Calculated properties

Ca₂BiSbO₆ (space group R3, no. 146)
functional: r2SCAN
remark: signs depend on the cell's orientation
ionic contribution to the clamped EO tensor element r33: 5.35 pm/V
ionic contribution to the clamped EO tensor element r51: 2.21 pm/V
ionic contribution to the clamped EO tensor element r13: 2.00 pm/V
ionic contribution to the clamped EO tensor element r11: -0.64 pm/V
ionic contribution to the clamped EO tensor element r22: 0.85 pm/V
ionic contribution to the clamped EO tensor element r41: 0.26 pm/V

SrCaMgP₂ (space group Cmc2₁, no. 36)
functional: r2SCAN and r2SCAN+rVV10
remark: signs depend on the cell's orientation
ionic contribution to the clamped EO tensor element r23: -1.45 pm/V
ionic contribution to the clamped EO tensor element r33: 0.90 pm/V
ionic contribution to the clamped EO tensor element r42: -0.73 pm/V
ionic contribution to the clamped EO tensor element r13: -1.04 pm/V
ionic contribution to the clamped EO tensor element r51: 0.04 pm/V